Within LDA, VCaRbI2Cl4 in C2 (no spin) (remark: doubtful: it includes the strain energy of another functional's geometry) is found to have a ΔE with respect to the FM-initialized state of 675.8 meV per V atom.